formula	symmetry	case	method	remark	result	experiment
Rh6 Sc1 Zr5	Cmmm	-	r²SCAN	-	unscreened intraband plasma energy 5.73 eV; minimum unscreened plasma energy over polarizations 5.42 eV; lowest plasmon energy 11.37 eV; Q_LSP (−ε′/ε″) at 633 nm 0.21; solar absorptance of an opaque sample 40 %; luminous transmittance of a 10 nm thick film 43 %	-
Ba6 O12 Ru2 Zn1	C2/m	-	r2SCAN + spin-orbit coupling	-	MAE density 0.047 MJ/m³; magnetocrystalline anisotropy energy 0.048 meV per magnetic atom	-
non-crystalline hafnium silicon aluminum oxynitride (Hf0.67Si0.28Al0.05O0.79N0.79)	-	-	r2SCAN+rVV10	a learned potential made the glass	cv (harmonic, 100 K) 0.118 J/(g K); cv (harmonic, 150 K) 0.176 J/(g K); cv (harmonic, 200 K) 0.224 J/(g K); cv (harmonic, 250 K) 0.263 J/(g K); cv (harmonic, 300 K) 0.293 J/(g K); cv (harmonic, 400 K) 0.335 J/(g K)	-
Au1 Ge4 Pd2	R-3m	-	r²SCAN	-	principal component of the electric field gradient at the palladium site -1.66 ×10²¹ V/m²; electric field gradient asymmetry η at the palladium nucleus 0.00; magnitude of CQ(Pd) 26.5 MHz; highest ν_NQR(Pd) 7.96 MHz	-
B2 Co3 Hf1	P6/mmm	-	r²SCAN	-	ħω_p 4.54 eV; Fermi-surface rms average of vF 4.73 ×10⁵ m/s; λ × ρ0 12.1 ×10⁻¹⁶ Ω m²; min. plasma freq. 2.91 eV; ħω_p (max) 6.71 eV; product of resistivity and electron mean free path along the most favourable axis 6.07 ×10⁻¹⁶ Ω m²	-
As4 Ga5 In1	R3m	electron carriers	HSE06 + spin-orbit coupling	-	absolute Seebeck coefficient S(T = 600 K) at doping level N = 1e+19 cm⁻³ -1 μV K⁻¹; absolute Seebeck coefficient S(T = 600 K) at doping level N = 1e+20 cm⁻³ -1 μV K⁻¹; absolute Seebeck coefficient S(T = 600 K) at doping level N = 1e+21 cm⁻³ -4 μV K⁻¹	-
Al4 Ba4 Ge3 Si1	P63/mmc	-	r2SCAN with the coupling to phonons	-	γ (r2SCAN, with SOC correction if any) 24.30 mJ/(mol K²)	-
Al8 Au4 Ga1 Sr1	P4mm	-	r²SCAN	-	interband ε2 at 0.5 eV 91; interband ε2 at 0.75 eV 53; interband ε2 at 1 eV 32; interband ε2 at 1.25 eV 18; interband ε2 at 1.5 eV 12; interband ε2 at 2 eV 6.8	-
C5H9N3	P21/c	-	r2SCAN+rVV10	-	DOS effective mass md* of the conduction band 3.9 m_0; NC (300 K) 1.9e+20 cm⁻³; CB1–CB2 separation 0.00 eV; hole effective mass mh* 5.5 m_0; density-of-states mass md* for holes 7.3 m_0; effective density of states for holes at T = 300 K 4.9e+20 cm⁻³	-
Co2 Ru1 Sc3 Sn3	P-62m	-	r²SCAN	-	11 component of the elastic stiffness tensor in Voigt notation 192 GPa; 12 component of the elastic stiffness tensor in Voigt notation 90.6 GPa; 13 component of the elastic stiffness tensor in Voigt notation 72.9 GPa; 33 component of the elastic stiffness tensor in Voigt notation 130 GPa; 44 component of the elastic stiffness tensor in Voigt notation 69.8 GPa	-
Co3 Fe1	Immm	-	r²SCAN	-	optical reflectivity R at 450 nm 52 %; optical reflectivity R at 550 nm 51 %; optical reflectivity R at 633 nm 50 %; optical reflectivity R at 650 nm 51 %	-
Al4 Ge1 O8	C2/m	evaluated at temperature T = 600 K	r²SCAN	-	frequency at 50% cumulative lattice thermal conductivity 136 cm^-1; frequency at 90% cumulative lattice thermal conductivity 368 cm^-1	-
B4 Hf1 Ta1	P6/mmm	-	r²SCAN	-	11 component of the elastic stiffness tensor in Voigt notation 621 GPa; 12 component of the elastic stiffness tensor in Voigt notation 109 GPa; 13 component of the elastic stiffness tensor in Voigt notation 164 GPa; 33 component of the elastic stiffness tensor in Voigt notation 465 GPa; 44 component of the elastic stiffness tensor in Voigt notation 259 GPa	-
CoF3	C2/c	(31-1) surface, ending in 2 F over F, from the bulk band edges	HSE	-	E_vac − E_CBM 7.7 eV	-
P63mc AlN(0001)B grown on F-43m GaN(111)A	-	-	r2SCAN+rVV10 with HSE06 band edges	-	valence-band offset (AlN minus GaN) -1.30 eV; conduction-band offset (AlN minus GaN) 1.34 eV	the interface of AlN with GaN: valence band offset = 0.6 eV (GaN's edge is the higher, film, GaN/AlN growth order, on SiC or Al2O3, in situ XPS), conduction band offset = 1.8 eV (in size, approximate value)
zircon ScVO4	-	-	r²SCAN	-	coefficient of thermal expansion (CTE) in the a direction at 300 K 1.7 ×10⁻⁶ K⁻¹; coefficient of linear thermal expansion (CLTE) parallel to b at 300 K 1.7 ×10⁻⁶ K⁻¹; lattice thermal expansion coefficient (1/c)(dc/dT) at 300 K 13.5 ×10⁻⁶ K⁻¹	linear thermal expansion coefficient = 12.95 10⁻⁶/K (zircon, along c, 293 to 1473 K, high-temperature XRD)
Ge1 S1	P4/nmm	-	r2SCAN+rVV10	-	energy offset between the first and second valence bands 0.37 eV	-
Br6 Cr1 Sr2	P21/c	-	r2SCAN+U+rVV10 shifted to the HSE06 gap	-	direct-transition absorption onset at α = 1 × 10⁴ cm⁻¹ 3.01 eV; calculated E_onset − Eg 0.07 eV; direct-transition absorption onset at α = 10 × 10⁴ cm⁻¹ 4.98 eV; direct absorption coefficient at 589 nm 0.00 per μm; theoretical maximum power conversion efficiency of a 0.5 μm thick solar cell from direct absorption 1.6 %	-
Au1 Eu1 Sb1 Sr1	F-43m	-	r2SCAN+rVV10	-	DOS effective mass md* of the conduction band 0.73 m_0; NC (300 K) 1.6e+19 cm⁻³; gap to the next-higher conduction band in the same spin channel 0.62 eV; energy of the opposite-spin conduction band minimum above the CBM 0.20 eV; hole effective mass mh* 0.51 m_0; density-of-states mass md* for holes 1.7 m_0	-
Ba1 In2 O14 P4	C2/c	valence-band holes	HSE06 + spin-orbit coupling	The holes are so heavy that they may hop rather than move in bands, which the calculation assumes	(PF/τ)_max (300 K) 6.7 ×10¹⁰ W/(m K² s); (PF/τ)_max (600 K) 6.7 ×10¹⁰ W/(m K² s); (PF/τ)_max (900 K) 6.2 ×10¹⁰ W/(m K² s)	-
Cs2 Ge2 S2 Se2 Sr1	C2/m	fixed Cs2SrSn2Se2S2 cell	GGA-PBEsol	-	min. optical phonon freq. at Γ (imag. as negative) 26.03 cm^-1	-
Ag1 Te6 Tl2 U2	C2/m	-	r2SCAN+rVV10	-	total magnetic moment per atom 0.0 μ_B/atom	-
Ca2AgAu	Pmc21	-	r²SCAN	-	density of electronic states at εF 0.50 per eV per atom	-
Au3 La2 Zn1	Pmm2	-	GGA-PBEsol	-	bulk elastic modulus 81 GPa	-